First-principles data

Formula	Symmetry	Theory	Result
Ba8 Bi4 H2 O1	I4/mmm	r2SCAN meta-GGA	unit cell volume (Z = 2) 1065 Å³
Ba1 O7 Te2	Imma	r2SCAN meta-GGA	unit cell volume (Z = 4) 582.0 Å³
β-germanium nitride	-	DFT (PBE)	volume of the unit cell 180.0 Å³; number of formula units Z 2
yttrium oxide	R3̄c	DFT (PBEsol)	unit cell volume (hexagonal axes, Z = 6) 428.4 Å³
Cd1 In2 O6 Si1	P6̄m2	MACE-MPA-0 (machine-learned potential)	unit cell volume 133.5 Å³; number of atoms in the cell 10
CdZnS2	P-4m2	vdW-DF-cx	conventional cell volume 176.0 Å³; number of atoms in the cell 8
B1 Er1 Mn3	P4mm	r2SCAN meta-GGA	cell volume 72.70 Å³; number of atoms in the cell 5; volume per atom 14.54 Å³
Mg1 Pt1	P2₁3	DFT (PBEsol)	unit cell volume (Z = 4) 127.1 Å³
Ga1 Pt6 Ti1	P4/mmm	DFT (PBEsol)	unit-cell volume 118.3 Å³; number of atoms in the cell 8
As1 P1 Pt1	P2₁3	r2SCAN+rVV10	cell volume (Z = 4) 200.2 Å³
rubidium carbonate	P2₁/c	PET-OMat (a learned potential that was trained on PBE), at its own relaxed structure and not DFT's	cell volume V 463.0 Å³; number of formula units Z 4
Cu1 Li2 P1 Si1	Amm2	DFT (PBE)	cell volume 142.5 Å³; number of formula units Z 2
ordered YTa₀.₅Nb₀.₅O₄	Immm	DFT (PBE)	conventional cell volume 322.6 Å³; number of atoms in the cell 24
cubic ZnIn2S4	Fd-3m	DFT (PBEsol)	unit cell volume 1182 Å³; number of atoms in the cell 56; volume per atom 21.11 Å³
Mg1 O3 Zn2	Imm2	r2SCAN meta-GGA	unit cell volume 141.6 Å³; number of atoms in the cell 12; volume per atom 11.80 Å³
Mn3O(CN2)2	R3m	r2SCAN meta-GGA	unit cell volume (hexagonal axes) 348.6 Å³; number of atoms in the cell 30; volume per atom 11.62 Å³